Within r²SCAN, AgBaFSe (No. 129) is found to have an a-axis CTE at 300 K of 26.0 ppm/°C, a linear thermal expansion coefficient α_b at 300 K of 26.0 ppm/°C and a coefficient of thermal expansion (CTE) in the c direction at 300 K of 12.3 ppm/°C.